First-principles data

compound & space group & case & theory & remark & result \\
\hline
orthorhombic Cd2 Se3 Zn1 & Imm2 & V$_\text{Cd}$ center & r2SCAN+rVV10 with HSE06 band edges & - & no-phonon line energy for electron trapping by the defect in charge state -1 0.84 eV; reorganization energy for electron capture by the q = -1 defect 0.50 eV; avg. phonon energy (e⁻ capture at q = -1) 14 meV; lower-bound estimate of the Huang–Rhys parameter S for electron trapping in charge state -1 36.0; classical barrier for nonradiative electron capture in the -1 charge state 0.06 eV \\
La6BO6N3 & Cmcm & - & r2SCAN+SOC & The undoped crystal's own electrons and holes change the coefficient by 10 μV/K or more up to 10¹⁸ per cm³ at 900 K, and the second set's often at heavier doping and lower temperature too. Those values hang on the gap, and on giving electrons and holes the same relaxation time. r2SCAN usually makes a gap too narrow. HSE06 gives these bands a gap of 2.02 eV & intrinsic Seebeck coefficient along the a axis at 900 K -325 uV/K; intrinsic Seebeck coefficient along the b axis at 900 K -780 uV/K; intrinsic Seebeck coefficient along the c axis at 900 K -848 uV/K \\